Simulation summary

1. Si16Te84 glass: hybrid DFT (HSE06) (remark: a learned potential made the glass) calculated energy gap excluding band tails 1.408 eV
2. amorphous Sb17Si11Te50.4S21.6: r²SCAN+D3 (remark: a learned potential made the glass) calculated energy gap excluding band tails 1.201 eV